Computed values

AgRuF6 (silver ruthenium fluoride) (R-3, no. 148), (10-14) face, top layer F, then F, from the bulk band edges by HSE06 -> CBM depth below vacuum 6.7 eV